hybrid DFT (HSE06) gives zirconium tungsten cobalt silicide (ZrWCoSi<sub>2</sub>) (#119) (remark: doubtful; without LO-TO splitting) a highest phonon wavenumber at q = 0 (without LO–TO splitting) of 516 cm-1.